Computed values

We ran r2SCAN on orthorhombic Ir6Ni5Fe (space group Immm) and found that its absolute value of the spin moment μS at the Fe site (SOC included) is 3.04 μB and its total ms (with SOC) is 1.95 μB per formula unit. When tetragonal TaRuO4 (space group I41md) is calculated with r2SCAN, the absolute value of the spin moment μS at the Ru site (SOC included) is 0.59 μB and the total ms (with SOC) is 1.00 μB per formula unit. When orthorhombic Ir6FeCr2 (space group Fmmm) is calculated with r2SCAN, the absolute value of the spin moment μS at the Cr site (SOC included) is 2.32 μB and the absolute value of the spin moment μS at the Fe site (SOC included) is 2.95 μB. When monoclinic PuCa2BaCl8 (space group P2/m) is calculated with r2SCAN+rVV10, the absolute value of the spin moment μS at the Pu site (SOC included) is 5.26 μB and the total ms (with SOC) is 5.87 μB per formula unit.